| crystal | space group | method | result |
|---|---|---|---|
| Ti2MnAu | #123 | r2SCAN | absolute value of the nuclear quadrupole coupling constant of manganese 4.38 MHz; position of the highest-frequency peak in the manganese NQR spectrum 1.32 MHz |
| CaGa2Te4 | #66 | r²SCAN+rVV10 | absolute value of the nuclear quadrupole coupling constant of gallium 4.67 MHz; position of the highest-frequency peak in the gallium NQR spectrum 2.61 MHz |